r2SCAN run on CaRbSbI6 (P312) finished: stiffness matrix element C33 = 8.08 GPa, stiffness matrix element C44 = 4.56 GPa, Poisson's ratio from the Hill-averaged bulk and shear moduli = 0.325, longitudinal acoustic velocity (polycrystalline average) = 1.954 km/s, isotropic aggregate VS = 0.995 km/s, ΘD (elastic) = 90.93 K
r2SCAN run on GaZr4C2 (Cmcm) finished: r2SCAN plasma frequency = 3.40 eV, r2SCAN square-wire resistivity ρ (w = 8 nm, T = 300 K) = 33.2 micro-ohm cm, Ziman resistivity ρe-ph at T = 77 K (r²SCAN) = 4.31 micro-ohm cm, Drude relaxation time at 300 K (r2SCAN) = 11.2 fs, r2SCAN phonon-limited TCR at 300 K = 0.410 % per K, resistivity ratio of the least conductive to the most conductive direction at the r2SCAN level = 2.73
r2SCAN run on Sc3CSe2 (C2/m) finished: calculated electronic band gap = 0.00 eV
r2SCAN run on Pt4Pd5Ge4 (I4/m) finished: hyperbolic spectral bandwidth Δ(ħω) = 0.00 eV, average interband ε₂ between 800 and 2500 nm = 42
perturbation theory (r2SCAN) run on hexagonal Li2O2 finished: high-frequency dielectric constant ε∞ used in the AMSET calculation = 2.9
r2SCAN run on NiFeCaP2 (I-4m2) finished: elastic tensor component C11 = 227 GPa, elastic tensor component C12 = 33.1 GPa, elastic tensor component C13 = 39.9 GPa, elastic tensor component C33 = 57.4 GPa, elastic tensor component C44 = 77.1 GPa, elastic tensor component C66 = 64.4 GPa
r2SCAN run on CoMn3Ti4 (P4/mmm) finished: Curie temperature TC = 547 K, mean-field transition temperature TMF = 773 K, Curie-Weiss temperature θCW = 730 K
r2SCAN+D3(BJ) run on Ti3SnS8 (C2/m) (remark: without LO-TO splitting) finished: highest optical phonon frequency at Γ = 397 cm^-1